{"compound": "ScAgTe2", "space_group": "P2/m", "method": "hybrid DFT (HSE06)", "computed minimum vertical band gap [eV]": 1.445}
{"compound": "monoclinic C1 F3 I3 Si1", "space_group": "C2/m", "method": "HSE06+BSE", "binding energy Eb of the lowest-energy direct exciton [eV]": 1.845}
{"compound": "Na2TeO3", "space_group": "P21/c", "method": "hybrid DFT (HSE06)", "computed smallest valence-to-conduction band separation at the same k-point [eV]": 4.37, "computed Eg (with SOC) [eV]": 4.30}
{"compound": "monoclinic Ag2 Nb1 O6 P1", "space_group": "C2/m", "method": "DFT (r2SCAN)", "E_f [eV per atom]": -1.94}